formula & symmetry & functional & remark & net magnetic moment per formula unit [μB] \\
\hline
BeBPS & R3m, #160 & HSE06 & - & 0.00 \\
Mn13Si3 & P4mm & r2SCAN & the magnetic order is undecided & 0.00 \\
La2Ti2O3Te2 & I4/mmm & r2SCAN+U & - & 0.00 \\
Ca3Bi2Ge3O12 & Ia-3d & r2SCANh & - & 0.00 \\